| crystal | symmetry | system | theory | remark | result |
|---|---|---|---|---|---|
| Hf4CP2N | P-3m1 | - | r2SCAN | - | unscreened Drude ħω_p 3.93 eV; lowest unscreened intraband plasma energy over electric-field directions 2.54 eV; ħω of the lowest plasmon 20.37 eV; solar absorptance α$_{s}$ (opaque) 48 %; daylight transmission at 10 nm thickness 28 %; spectral width of the hyperbolic regime 0.08 eV |
| film of Cu(110) (Fm$\bar{3}$m) on HfO$_{2}$(100) (P4$_{2}$/nmc), fit 2 | - | - | r2SCAN+rVV10 | this method failed a lab check: work of separation | ideal work of separation (W$_{sep}$) 1.87 J m-2 |
| Zr$_{2}$ON$_{2}$ | P1 | - | r2SCAN | signs depend on the cell's orientation | r22 Pockels coefficient 2.97 pm/V; r11 Pockels coefficient 2.88 pm/V; r32 Pockels coefficient -2.27 pm/V; r43 Pockels coefficient -2.14 pm/V; r31 Pockels coefficient -1.61 pm/V; r53 Pockels coefficient -1.41 pm/V |
| calcite-type ScBO$_{3}$ | - | substitutional Eu on the Sc site | r2SCAN with HSE06 band edges | - | donor level (0/+1) above E$_{v}$ 1.08 eV; donor ionization energy (0/+1) 5.22 eV; acceptor ionization energy (-1/0) 4.27 eV; acceptor level (-1/0) below E$_{c}$ 2.03 eV |
| Pb$_{3}$O(BO$_{3}$)F | Pbcm | - | r2SCAN+rVV10 | - | pressure derivative of the band gap -55.6 meV/GPa; theoretical change in band gap per unit volumetric strain 2.32 eV; theoretical volume deformation potential of the minimum direct band gap 2.32 eV; bulk modulus of elasticity 41.8 GPa |
| BaNb$_{7}$O$_{9}$ (barium niobium oxide) | P4/mmm | (100) slab, BaNb$_{2}$O$_{5}$-terminated, with Nb$_{5}$O$_{4}$ beneath | r2SCAN | - | work function 2.4 eV |
| BaAl$_{2}$SnO$_{6}$ (barium aluminum tin oxide) | R$\bar{3}$ | - | r2SCAN | - | CBM effective mass 0.47 m_e |
| CaFe$_{2}$PN | Cmcm | - | r2SCAN with spin–orbit coupling | - | MAE per unit volume 1.82 MJ/m³; magnetic anisotropy energy (MAE) 0.38 meV per magnetic atom |